Calculated properties

Task: estimate the r²SCAN result for AgPS [No. 62].
Answer: total spin moment 0.00 μB per formula unit

Q: What does HSE06 give for rock-salt NiO (remark: not the ground state)?
A: The total spin moment is 2.0 μB per formula unit.

Q: What does r²SCAN give for the La-V-Ag compound LaV2Ag [No. 63]?
A: The total spin moment is 0.07 μB per formula unit.

Q: What does r2SCAN+rVV10 give for mercury cadmium ruthenium telluride (Hg3Cd8RuTe12) [No. 1]?
A: The total spin moment is 2.00 μB per formula unit.

Q: What does r²SCAN give for ErCu4Zn [F-43m] (remark: doubtful: the run may have ended in a false, metastable or unconverged electronic or spin state; another spin order may be lower)?
A: The total spin moment is 2.74 μB per formula unit.

Q: What does r²SCAN give for Ta5Hf3C6N3 [No. 162]?
A: The total spin moment is 0.00 μB per formula unit.

Task: estimate the r²SCAN result for lithium strontium oxide (Li2SrO) [No. 129].
Answer: total spin moment 0.00 μB per formula unit

Task: estimate the r²SCAN result for strontium europium iridium germanide (SrEuIr4Ge4) [No. 65] (remark: another spin order may be lower).
Answer: total spin moment 6.92 μB per formula unit

Q: What does r²SCAN give for Mn3Na2AsO8 [No. 166]?
A: The total spin moment is 0.00 μB per formula unit.

Q: What does r2SCAN+rVV10 give for rubidium platinum antimonide (RbPt4Sb2) [No. 12]?
A: The total spin moment is 0.00 μB per formula unit.

Q: What does PBEsol give for chromium tin carbide (CrSn4C5) [No. 156] (remark: another spin order may be lower)?
A: The total spin moment is 2.0 μB per formula unit.

Task: estimate the PBEsol result for the Fe-Ni compound Fe3Ni [No. 194] (remark: not the ground state).
Answer: total spin moment 3.00 μB per formula unit

Task: estimate the LDA result for iron platinum palladium antimonide (FePt4PdSb) [No. 123].
Answer: total spin moment 0.00 μB per formula unit

Q: What does r²SCAN give for barium tungsten fluoride (BaWF8) [No. 189]?
A: The total spin moment is 0.00 μB per formula unit.

Q: What does r²SCAN give for barium zirconium ruthenium oxide (Ba3ZrRu2O9) [No. 194] (remark: the magnetic order is undecided)?
A: The total spin moment is 2.01 μB per formula unit.

Q: What does r²SCAN give for the Pr-Mg-Nb compound Pr24Mg7Nb [No. 123] (remark: 4f moments left out; the magnetic order is undecided)?
A: The total spin moment is 0.13 μB per formula unit.

Q: What does PBEsol give for barium molybdenum tungsten oxide (BaMoWO6) [No. 149] (remark: another spin order may be lower)?
A: The total spin moment is 2.00 μB per formula unit.

Task: estimate the r2SCAN-L result for cubic Laves phase Be2Ta.
Answer: total spin moment 0.00 μB per formula unit

Task: estimate the SCAN result for MnPb2TeO6 [No. 225] (remark: not the ground state).
Answer: total spin moment 5.00 μB per formula unit

Task: estimate the r2SCAN+U result for manganese scandium tungsten oxide (MnScWO6) [No. 102].
Answer: total spin moment 0.00 μB per formula unit

Task: estimate the r2SCAN+U result for LiNi2FeO6 [R3].
Answer: total spin moment 5.0 μB per formula unit

Q: What does r²SCAN give for Os3IrB4 [P-6m2]?
A: The total spin moment is 0.00 μB per formula unit.

Q: What does HSE06 give for SrLa2O4 [Fd-3m]?
A: The total spin moment is 0.00 μB per formula unit.

Q: What does r²SCAN give for the Ni-Pd-Al compound NiPdAl2 [No. 123]?
A: The total spin moment is 0.00 μB per formula unit.